Simulation summary

crystal; symmetry; method; remark; magnetic moment per formula unit [μB]
Li2HfN2 (lithium hafnium nitride); No. 164; r2SCAN meta-GGA; -; 0.00
CsVTeO6; No. 46; r2SCAN meta-GGA; -; 0.00
TaSe (tantalum selenide); No. 187; r2SCAN meta-GGA; -; 0.00
CsZn2F5 (cesium zinc fluoride); No. 189; DFT (PBE); -; 0.00
Ti-Zn-Al compound TiZnAl2; No. 123; r2SCAN meta-GGA; -; 0.00
Na5CoSeO2; No. 123; DD-r2SCANH; other calculations of this phase find no net moment; 2.00
KSrI3 (potassium strontium iodide); No. 62; r2SCAN+rVV10; -; 0.00
Y3InO5S; No. 160; HSE06 hybrid DFT; -; 0.00